Computed values

formula & space group & case & method & remark & theoretical VBM–CBM gap [eV] \\
\hline
RbKAgBr3 & P21/m & - & HSE06 & - & 3.8 \\
triclinic NiMn$_2$O$_4$ & P1 & - & r2SCAN+U & - & 0.5 \\
CsCuMgS2 & Cmme & - & TASK & - & 3.2 \\
monoclinic ReBr$_2$Cl$_2$ & C2/m & - & HSE06 & - & 2.1 \\
RbSrCrCl6 & P-31c & - & HSE06 & - & 4.4 \\
tetragonal Cs$_2$ThIBr$_5$ & I4mm & - & HSE06 & - & 4.6 \\
tetragonal AgCu$_8$ & I4/mmm & (001) in-plane biaxial strain of +0.8% & HSEsol & - & 0.0 \\
BaCaAs2 & P-6m2 & -2% uniaxial strain along [1-100] & HSE06 & - & 0.4 \\
monoclinic TaNb$_2$Se$_6$H$_3$ & Cm & - & DSH & - & 2.1 \\
orthorhombic La$_3$PdAu$_2$Hg$_2$In & Amm2 & - & r2SCAN & - & 0.0 \\
RbFeRuAs2 & I-4m2 & - & HSE06 & - & 0.0 \\
Nd3Os4Ge13 & Pm-3n & - & r2SCAN & 4f levels left out & 0.0 \\